We ran r2SCAN on Mn2FeGe [F-43m] and found that its net magnetic moment is 0.00 μB/formula unit.